1. CaCu2Al2 [I4/mmm]: DFT-r2SCAN cell volume per atom 18 Å³ per atom
2. B1 Mg2 Pt4 [Cmmm]: DFT-HSE06 cell volume per atom 15 Å³ per atom
3. Cs1 Np1 O8 P2 [P-3], at 300 kelvin: DFT-r2SCAN phonon frequency below which 50% of the heat is carried 38 1/cm, phonon frequency below which 90% of the heat is carried 309 1/cm
4. Sr5Ti2N6 [C2/c], N vacancy, site 8f at 0.06 0.48 0.38: r2SCAN with HSE06 band edges photoluminescence linewidth at room temperature for recombination of a conduction-band electron with the defect in charge state +2 0.40 eV
5. ordered ZrIn0.5Al0.25Ga0.25 [P4/mmm]: DFT-PBEsol cell volume per atom 20 Å³ per atom
6. Cs1 O8 S2 Y1 [P-3m1]: r2SCAN+D3(BJ)-ATM (remark: doubtful) directionally averaged hole effective mass (harmonic mean) 3.996 m_0
7. Mg1 Pd7 Te2 [I4/mmm]: DFT-r2SCAN volume-specific absorption cross-section σ_abs/V of a small sphere in H₂O (400–700 nm) 18 μm²/μm³, volume-specific absorption cross-section σ_abs/V of a small sphere in H₂O (700–1350 nm) 4.0 μm²/μm³
8. Tc2 Ti1 V1 [P4/mmm]: linear response in r2SCAN electron-phonon coupling strength 0.41
9. Ca1 S8 Ti4 [C2/m]: DFT-r2SCAN (remark: metallic, and in good metals electrons carry most of the heat) B/G 1.63, longitudinal wave velocity 5.52 km s⁻¹, sound velocity vT (shear mode) 3.21 km s⁻¹, average acoustic velocity 3.56 km s⁻¹, Debye temperature (ΘD) 381 K, minimal lattice thermal conductivity (k_min) 0.86 W/m·K
10. La2 Nd1 O4 Pr1 Se3 [Amm2]: DFT-r2SCAN hole effective mass along the a axis 0.21 m_0, b-axis hole mass mh,b 1.7 m_0, c-axis hole effective mass 9.3 m_0
11. Tb4Mg3Co2 [P2/m]: DFT-r2SCAN mass density 6.32 g/cm3, ΔE vs. competing phases 3 meV per atom, electronic density of states at the Fermi level N(EF) 0.68 per eV per atom
12. La3CrIn3Ge2 [P-62m]: DFT-r2SCAN Ge 4p orbital occupancy per atom 2.8, occupied Ge 4p band center relative to the Fermi level -2.22 eV
13. Y4MgV3O12 [P-1]: r2SCAN+U elastic stiffness C44 112 GPa, elastic stiffness C55 88.0 GPa, elastic stiffness C66 92.7 GPa, elastic stiffness C14 -4.3 GPa, elastic stiffness C15 0.4 GPa, elastic stiffness C16 6.0 GPa
14. Cu1 Hf1 P1 Si1 [P4/nmm]: DFT-r2SCAN calculated band-gap energy (incl. SOC) 0.00 eV
15. Bi3 La1 Mg3 [R-3], lanthanum-site cerium (Ce(La)), in the growth regime where the defect forms most readily: r2SCAN+rVV10 with HSE06 band edges (remark: further charges may be stable) formation energy with the Fermi level at midgap -0.01 eV
16. Gd1 O16 V4 Y3 [C222]: DFT-r2SCAN rms displacement of Gd along the a axis at 298 K 0.063 Å, rms displacement of Gd along the b axis at 298 K 0.070 Å, rms thermal displacement of Gd atoms parallel to c at 298 K 0.070 Å, rms displacement of Y along the a axis at 298 K 0.066 Å, rms displacement of Y along the b axis at 298 K 0.071 Å, rms thermal displacement of Y atoms parallel to c at 298 K 0.071 Å